Computed values

SnCsI3 (space group Pmmm); r2SCAN meta-GGA; unit cell volume (5 atoms): 235.3 Å³
ThNTe (space group P4/nmm); r²SCAN+rVV10; unit cell volume (Z = 2): 134.0 Å³; volume per atom: 22.34 Å³
Fe3O2F5 (space group P21/c); r²SCAN+U; unit cell volume (40 atoms): 472.8 Å³
Al2SiGeO6 (space group P31m); DFT-LDA; unit cell volume: 111.0 Å³; number of atoms in the cell: 10
C7H5O2I (space group P21); r²SCAN+rVV10; unit cell volume (30 atoms): 346.2 Å³; volume per atom: 11.54 Å³
Ni3La2 (space group Cmce); DFT (PBEsol); unit cell volume: 367.0 Å³; number of formula units Z: 4
CeBaF6 (space group Cmme); r²SCAN+U; unit cell volume (Z = 4): 534.7 Å³; volume per atom: 16.71 Å³
Au3O2 (space group R-3m); AM05; unit cell volume (hexagonal axes, 15 atoms): 239.6 Å³
HgPbTe2 (space group R-3m); vdW-DF-cx; unit cell volume (hexagonal axes): 369.3 Å³; number of formula units Z: 3
antifluorite Mg2Sn (space group Fm-3m); DFT (PBEsol); unit cell volume: 306.4 Å³; number of formula units Z: 4
Ti5Mg3C2O4 (space group P3m1); r2SCAN meta-GGA; unit cell volume: 152.3 Å³; number of formula units Z: 1
Tl6SeI4 (space group P4/mnc); r2SCAN meta-GGA; unit cell volume (22 atoms): 858.7 Å³; volume per atom: 39.03 Å³
TiGeO4 (space group I-4); DFT (PBEsol); unit cell volume: 247.9 Å³; number of atoms in the cell: 12
La2S2HF (space group Pmma); r2SCAN meta-GGA; unit cell volume: 227.6 Å³; number of formula units Z: 2
CoIrGe2 (space group P21); PET-OMat-S (machine-learned potential); unit cell volume: 113.2 Å³; number of atoms in the cell: 8; volume per atom: 14.15 Å³
In5N2PSbAs (space group Cm); MACE-MPA-0 (machine-learned potential); unit cell volume: 470.7 Å³; number of formula units Z: 2
Hf3ThO8 (space group P-42m); r2SCAN meta-GGA; unit cell volume: 145.7 Å³; number of atoms in the cell: 12
Co11Er3B4 (space group P6/mmm); r2SCAN meta-GGA; unit cell volume (Z = 1): 208.6 Å³
Pb2Cu2YBa (space group P-3m1); PET-OMat-S (machine-learned potential); unit cell volume: 161.0 Å³; number of atoms in the cell: 6
NiRb2P2 (space group Cmcm); r2SCAN meta-GGA; unit cell volume (20 atoms): 548.0 Å³
TiRh2Te3 (space group P21/m); r²SCAN+rVV10; unit cell volume: 286.6 Å³; number of formula units Z: 2
Sc2MgGeO6 (space group P4/mmm); DFT (PBEsol); unit cell volume: 101.7 Å³; number of atoms in the cell: 10; volume per atom: 10.17 Å³
Ge2As2STe4 (space group Cm); SevenNet-l3i5 (machine-learned potential); unit cell volume: 502.9 Å³; number of formula units Z: 2
Ti2Pd2LiAg (space group Amm2); MACE-MPA-0 (machine-learned potential); unit cell volume (Z = 2): 191.5 Å³
Hf2CSi (space group Pmmn); DFT (PBE); unit cell volume (Z = 2): 126.3 Å³; volume per atom: 15.78 Å³
AgAu2Cu2 (space group C2/c); PET-OMat-S (machine-learned potential); unit cell volume: 311.3 Å³; number of formula units Z: 4; volume per atom: 15.56 Å³
Be3Nb2Si (space group Fmmm); r2SCAN meta-GGA; unit cell volume: 583.2 Å³; number of formula units Z: 8
TlLaF4 (space group P4/mmm); r2SCAN meta-GGA; unit cell volume: 109.9 Å³; number of atoms in the cell: 6
Pd3CoGe2Si2 (space group Pm); MACE-MPA-0 (machine-learned potential); unit cell volume: 117.6 Å³; number of formula units Z: 1
Al3Pt2 (space group I4/mmm); PET-MAD-S 1.6 (machine-learned potential); unit cell volume (10 atoms): 147.6 Å³; volume per atom: 14.76 Å³
MoHfGe2 (space group Imm2); MS-PBEl; unit cell volume (8 atoms): 143.2 Å³
TlBS3 (space group P21/c); r2SCAN meta-GGA; unit cell volume: 441.4 Å³; number of formula units Z: 4